At the r2SCAN+rVV10 level, Pa$_{2}$RhTl$_{3}$Se$_{6}$ (space group C2/m) shows a DOS at E$_{F}$ with SOC of 0.47 per eV per atom.
At the r2SCAN level, In$_{3}$Au$_{2}$Hf$_{3}$ (space group P$\bar{6}$2m) shows a DOS at E$_{F}$ with SOC of 0.55 per eV per atom.
According to r2SCAN+rVV10, AuAsTe (space group P-1) has a DOS at E$_{F}$ with SOC of 0.34 per eV per atom.
At the r2SCAN level, Ni$_{4}$Ca$_{2}$GeSb$_{3}$ (space group P$\bar{4}$m2) shows a DOS at E$_{F}$ with SOC of 0.52 per eV per atom.
At the r2SCAN level, ScRh2Sn (space group I4/mmm) shows a DOS at E$_{F}$ with SOC of 0.30 per eV per atom.
According to r2SCAN, IrRh$_{2}$Mo (space group Ama2) has a DOS at E$_{F}$ with SOC of 0.72 per eV per atom.
According to r2SCAN, Zr5Ga2Sb (space group I4/mcm) has a DOS at E$_{F}$ with SOC of 0.95 per eV per atom.
According to r2SCAN+rVV10, GaPtSr$_{2}$ (space group R3m) has a DOS at E$_{F}$ with SOC of 0.83 per eV per atom.
According to r2SCAN, Zn$_{3}$PtSr$_{2}$ (space group Fmmm) has a DOS at E$_{F}$ with SOC of 0.48 per eV per atom.
According to r2SCAN+rVV10, Bi$_{2}$AuY (space group I4/mmm) has a DOS at E$_{F}$ with SOC of 0.38 per eV per atom.
According to r2SCAN+rVV10, Y$_{2}$LaBa$_{3}$Te$_{6}$ (space group C2/m) has a DOS at E$_{F}$ with SOC of 0.48 per eV per atom.
According to r2SCAN, AlFeU (space group Amm2) has a DOS at E$_{F}$ with SOC of 1.19 per eV per atom.
At the r2SCAN level, SnRhLa (space group P$\bar{6}$2m) shows a DOS at E$_{F}$ with SOC of 0.82 per eV per atom.
According to r2SCAN+U, FeSr$_{3}$Sb$_{2}$O$_{9}$ (space group C2/m) has a DOS at E$_{F}$ with SOC of 0.06 per eV per atom.
According to r2SCAN, Al$_{2}$Au$_{4}$Hf (space group R$\bar{3}$m) has a DOS at E$_{F}$ with SOC of 0.45 per eV per atom.
According to r2SCAN, LiIrPt2 (space group Cmmm) has a DOS at E$_{F}$ with SOC of 0.51 per eV per atom and an atomization energy per atom with SOC of 4.96 eV atom⁻¹.
At the r2SCAN level, CaNiSn (space group P4/nmm) shows a DOS at E$_{F}$ with SOC of 0.72 per eV per atom.
At the r2SCAN level, Pd$_{2}$Ir$_{7}$La$_{3}$ (space group R$\bar{3}$m) shows a DOS at E$_{F}$ with SOC of 0.82 per eV per atom.
At the r2SCAN level, SnIn$_{2}$Pd$_{3}$Sc$_{3}$ (space group Amm2) shows a DOS at E$_{F}$ with SOC of 0.45 per eV per atom.
At the r2SCAN level, Pt$_{2}$NiSi$_{4}$ (space group R$\bar{3}$m) shows a DOS at E$_{F}$ with SOC of 0.31 per eV per atom and an atomization energy per atom with SOC of 5.24 eV atom⁻¹.
At the r2SCAN level, Rh$_{2}$ScSb (space group P4/mmm) shows a DOS at E$_{F}$ with SOC of 0.75 per eV per atom.
According to r2SCAN, Sr3Ag7Sb4 (space group C2/m) has a DOS at E$_{F}$ with SOC of 0.13 per eV per atom.
At the r2SCAN level, HfCrNa$_{2}$S$_{4}$ (space group P2/m) shows a DOS at E$_{F}$ with SOC of 0.27 per eV per atom and an atomization energy per atom with SOC of 4.40 eV atom⁻¹.
According to r2SCAN, Rh3Sn2Sb2 (space group P21/c) has a DOS at E$_{F}$ with SOC of 0.44 per eV per atom.
According to r2SCAN, CrWSi$_{4}$ (space group C2/m) has a DOS at E$_{F}$ with SOC of 0.08 per eV per atom and an atomization energy per atom with SOC of 5.20 eV atom⁻¹.
According to r2SCAN, Pt$_{2}$PdMg$_{3}$ (space group P4/mmm) has a DOS at E$_{F}$ with SOC of 0.21 per eV per atom.
According to r2SCAN, Bi$_{2}$Ti$_{2}$CaO (space group P4/mmm) has a DOS at E$_{F}$ with SOC of 0.23 per eV per atom.
According to r2SCAN+rVV10, In$_{3}$TbPm$_{2}$Te$_{6}$ (space group C2/m) has a DOS at E$_{F}$ with SOC of 0.03 per eV per atom.
According to r2SCAN, Ir$_{2}$Ca$_{2}$Ge (space group C2/c) has a DOS at E$_{F}$ with SOC of 0.17 per eV per atom.
At the r2SCAN+rVV10 level, Bi$_{2}$AgCa (space group P4/mmm) shows a DOS at E$_{F}$ with SOC of 0.38 per eV per atom.
According to r2SCAN, Cr$_{2}$HfCP (space group Cmcm) has a DOS at E$_{F}$ with SOC of 0.42 per eV per atom and an atomization energy per atom with SOC of 5.34 eV atom⁻¹.
According to r2SCAN, PuMg$_{2}$Ba$_{3}$O$_{9}$ (space group P$\bar{3}$m1) has a DOS at E$_{F}$ with SOC of 0.15 per eV per atom.